DFT results

SnTa2O6 (C2/m)
functional: r²SCAN
bulk modulus B: 101 GPa

hexagonal B1 Fe1 Ta1(10-10) slab (P-62m), terminated by Fe over B
functional: r²SCAN
electron work function: 4.38 eV

tetragonal Ga1 Ge1 Mn1(112) slab (P4/nmm)
functional: r²SCAN
electron work function: 4.27 eV

rhombohedral Al1 Ca1 Cu2 (R-3m)
functional: r²SCAN
unit-cell parameter a: 4.223 angstrom
c-axis lattice parameter: 14.96 angstrom

monoclinic Co1 Sn3 Y3 (C2/m)
functional: r²SCAN
mean net atomic charge of Y from Bader analysis: 1.56 e
mean net atomic charge of Co from Bader analysis: -0.69 e
mean net atomic charge of Sn from Bader analysis: -1.33 e

monoclinic H6 I2 Mn1 N2 (C2/m)
functional: r²SCAN+SOC
magnetic anisotropy energy density: 0.41 MJ/m³
magnetic anisotropy ΔE: 0.42 meV per magnetic atom

monoclinic Hf1 Ni1 Si4 Zr2 (Pm), (010) biaxial strain, ε = -2.25%
functional: MACE-MPA-0 (machine-learned potential)
strain energy per atom: 11.58 meV atom⁻¹
mean in-plane stress σ∥ (positive = tensile): -5.174 GPa

tetragonal B2 Ga1 Rh5 Zr2 (P4/mbm)
functional: r²SCAN
ρλ figure of merit along the worst transport axis: 54.9 ×10⁻¹⁶ Ω m²

tetragonal germanium disulfide (I-42d), (001) biaxial strain, ε = +1.5%
functional: TASK
calculated energy band gap: 3.60 eV
experiment: unstrained GeS2 (amorphous): optical gap = 3.07 eV (298 K, Tauc gap)

Cs2KNpCl6 (R-3m)
functional: r²SCAN+rVV10
net magnetization: 0.40 μB per atom

Ba7Zn6Hf4O21 (F-43m), temperature: 300
functional: Boltzmann equation in PET-MAD, on a structure that the potential relaxed and DFT didn't
κC/(κP + κC) at 300 K (phonon BTE, ML potential): 16.37 %
τ_4ph⁻¹/τ_tot⁻¹ for heat-carrying phonons at T = 300 K (machine-learned potential, Boltzmann equation): 8.6 %
phonon mean free path at 50% cumulative lattice thermal conductivity at 300 K (BTE, machine-learning potential): 63.4 nm
a-axis lattice thermal conductivity at 300 K (BTE, machine-learned potential): 2.60 W/m-K
κph,b (300 K, MLIP + BTE): 2.60 W/m-K
lattice thermal conductivity along the c axis at 300 K (BTE, MLIP): 2.60 W/m-K

monoclinic Ag2 Ba1 Ca2 Sr1 (C2/m), (2,2) superlattice
functional: r²SCAN
ΔHf: -0.15 eV/atom

CaAgAsO4 (Cmcm)
functional: r²SCAN
mean net atomic charge of Ag from Bader analysis: 0.66 e
mean net atomic charge of Ca from Bader analysis: 1.65 e
mean net atomic charge of As from Bader analysis: 2.81 e
mean net atomic charge of O from Bader analysis: -1.28 e

LaMg7Al5 (Imm2)
functional: r²SCAN
shear modulus of elasticity: 35 GPa
Young's modulus: 86 GPa

rhombohedral Bi1 Mg2 O6 Y1 (R3), electrons
functional: HSE06+SOC
absolute Seebeck coefficient S(T = 300 K) at doping level N = 1e+18 cm⁻³: -417 uV/K
absolute Seebeck coefficient S(T = 300 K) at doping level N = 1e+19 cm⁻³: -226 uV/K
absolute Seebeck coefficient S(T = 300 K) at doping level N = 1e+20 cm⁻³: -77 uV/K
absolute Seebeck coefficient S(T = 300 K) at doping level N = 1e+21 cm⁻³: -17 uV/K

SrZn2In5 (Immm)
functional: r²SCAN
average Bader volume of Sr: 22.5 Å³
average Bader volume of Zn: 20.7 Å³
average Bader volume of In: 27.2 Å³

ekanite (Ca2ThSi8O20), Er substituting for Ca (ErCa)
functional: r²SCAN with HSE06 band edges
zero-phonon energy for hole capture at a centre of charge 0: 5.95 eV
relaxation energy for hole capture in charge state 0: 1.12 eV
average phonon energy for hole capture in charge state 0: 70 meV
classical barrier for nonradiative hole capture in charge state 0: 5.21 eV
peak emission energy Eem for hole capture at charge 0 (if radiative): 4.83 eV
emission linewidth at 300 K for hole capture by the 0 charge state: 0.71 eV

tetragonal Ni1 Pd4 Ru4 (I4/mmm), uniaxial ε_[001] = +3%, ε⊥ = 0
functional: r²SCAN
calculated energy band gap: 0.00 eV

T-gadolinium tantalate
functional: r²SCAN
mean local plus induced spin moment per Gd atom: 7 Bohr magnetons

rhombohedral perovskite lanthanum aluminate(10-14) slab, terminated by O over LaAlO, from the bulk band edges
functional: HSE06
surface IP: 7.50 eV

monoclinic H2 I2 O3 Pb3 (C2/m)
functional: r²SCAN
average frequency weighted by the Pb partial VDOS: 74 cm-1
average frequency weighted by the O partial VDOS: 331 cm-1
average frequency weighted by the H partial VDOS: 1556 cm-1
average frequency weighted by the I partial VDOS: 56 cm-1

Ba2MgO3 (P-3m1)
functional: r²SCAN
volume: 16.9 Å³ per atom

Ba2Mn2As2O (C2/m)
functional: r²SCAN shifted to the HSE06 gap
n∞: 2.89
electronic contribution to the dielectric constant: 8.34
optical constant n at 589 nm: 3.57
birefringence Δn at long wavelengths: 0.067
optical birefringence at 589 nm: 0.477
lowest photon energy with direct absorption coefficient α_dir ≥ 1 μm⁻¹: 1.86 eV

K3PdRh3O8 (R-3m)
functional: r²SCAN shifted to the HSE06 gap
calculated absorption threshold measured from the band-gap energy: 0.05 eV
lowest photon energy with direct absorption coefficient α_dir ≥ 10 μm⁻¹: 2.21 eV
direct optical absorption coefficient α at λ = 589 nm: 3.2 per μm
ideal solar cell efficiency η (thickness L = 0.5 μm, direct absorption): 21.3 %